DFT (r2SCAN) run on orthorhombic ordered InP0.2As0.4Sb0.4 (#44) finished: lowest optical-branch frequency at the BZ center (negative for an imaginary mode) = 40.13 cm⁻¹
DFT (r2SCAN) run on monoclinic AlIn3N2SbP (#8) finished: lowest optical-branch frequency at the BZ center (negative for an imaginary mode) = 54.32 cm⁻¹
DFT (r2SCAN) run on hexagonal TlMgLa (#189) finished: ρλ figure of merit along the worst transport axis = 493 ×10⁻¹⁶ Ω m²
DFT (r2SCAN) run on orthorhombic PdZr4N2 (#63) finished: unscreened Drude plasma frequency ħω_p = 3.31 eV, smallest principal value of unscreened ħω_p = 2.25 eV, lowest bulk plasmon energy = 15.11 eV, αs (opaque sample) = 45 %, visible light transmission (VLT) through a 10 nm film = 30 %, width of the energy range where the principal components of Re ε differ in sign = 0.00 eV
DD-RSH-CAM run on orthorhombic Sn3TiO8 (#71), titanium-site aluminum (remark: further charges may be stable) finished: full width at half maximum of the emission band at 300 K for electron capture at charge 0 = 0.75 eV
phonons alone in r2SCAN, at 300 K run on orthorhombic NbSiB (#63), spin-orbit: if heavy finished: intrinsic (phonon-limited) resistivity ρe-ph at T = 300 K (r²SCAN plus SOC correction, if any) = 9.56 micro-ohm cm, r2SCAN electron mean free path at 300 K, including any spin-orbit correction = 27.3 nm
r2SCAN+rVV10 shifted to the HSE06 gap run on rhombohedral Li2KAsBr6 (#148) finished: n∞ = 2.01, ion-clamped dielectric constant = 4.06, optical constant n at 589 nm = 2.12, Δn(λ → ∞) = 0.050, birefringence value (Δn) at λ = 589 nm = 0.066, Abbe number = 13
r2SCANh run on rhombohedral Sn3SrS4 (#146) (remark: without LO-TO splitting) finished: top zone-centre optical mode = 272 cm⁻¹